First-principles data

Formula  Space group  Functional  Remark  Magnetic moment [μB per formula unit]
CaCdTi2O6  Pm, no. 6  r²SCANh  -  0.00
cubic BaCl2  Fm-3m  PBE  -  0.00
MgHf3B8  P6/mmm, no. 191  r2SCAN  -  0.00
Pd2AgGa  Immm, no. 71  r2SCAN  -  0.00
BaRh3Ge2  P6/mmm, no. 191  r2SCAN  -  0.00
TiV2B2C  Cmmm, no. 65  r2SCAN  -  0.00
BiV2O4  Cc, no. 9  r2SCAN  the magnetic order is undecided  2.1
Ti2Cu3  I4/mmm, no. 139  HSE06  doubtful: the k-mesh, or the interpolation on it, may be too coarse; other calculations of this phase find no net moment  1.51
Pb3Ti2O7  Imm2  r2SCAN  -  0.00
Cs2(NO3)(N3)  Pmc21  r²SCAN+rVV10  -  0.00
Y4Zr3Ta4C8  C2/m, no. 12  r2SCAN  -  0.00
Sr2YbNbO6  P21/c  r²SCAN+rVV10  -  1.0
FeNiAs  Pm  r2SCAN  -  0.00
FePd  R-3m  PBEsol  -  3.26
BaCu2Te2  Pnma  r2SCAN  -  0.00
ZnHfO3  R-3, no. 148  HSE06+D3  -  0.00
Cd2Re2O7  Fd-3m, no. 227  r2SCAN  -  0.00
θ-copper dialuminide  -  revTPSS  -  0.00
K4Ni3ZnF12  Im-3m, no. 229  PBE+U  another spin order may be lower  2.0
Ni7B  Pnma, no. 62  r2SCAN  the magnetic order is undecided  0.00
LiPd5Zn4  P4/mmm, no. 123  r2SCAN  -  0.00
CoNi3  C2/m  mBEEF  another spin order may be lower  3.92
Ni2PtAu9  C2/m  HSE06  another spin order may be lower  2.12
CsMn2F5  I422, no. 97  r2SCAN  -  0.00
Cs3Bi2V3O12  Cc, no. 9  r2SCAN  -  0.00
TiMnS4  P2_1/c, no. 14  PBEsol  another spin order may be lower  2.19
FeCo5Ga2  I4/mmm, no. 139  WC  -  8.88
HoMg2  P6_3/mmc, no. 194  r2SCAN  4f moments left out  0.00
Mn2NiS2Se  P3m1  revPBE  doubtful; another spin order may be lower  7.68
MoCo7  P-6m2  PBEsol+SOC  another spin order may be lower  6.76
CaAu5  F-43m, no. 216  r2SCAN  -  0.00
FeAsO4  Pmn21  HSE06  not the ground state  5.00